Simulation summary

Sc$_{6}$Co$_{2}$Ga (Immm, #71) by r²SCAN -> volume of the conventional unit cell (Z = 4) 696.2 Å³
Fe$_{3}$PtNi$_{4}$ (C2/m, #12) by PET-OMat-S (machine-learned potential) -> volume of the conventional unit cell (16 atoms) 189.1 Å³